At the r²SCAN level, ScPd (space group Cmcm, No. 63) shows a plasma energy ħω_p of 4.80 eV, a r.m.s. Fermi speed of 4.95 ×10⁵ m/s, a ρ_0λ product of 11.1 ×10⁻¹⁶ Ω m², a minimum plasma frequency of 3.42 eV, a largest principal plasma frequency of 5.68 eV and a ρλ along the most favorable axis of 8.23 ×10⁻¹⁶ Ω m².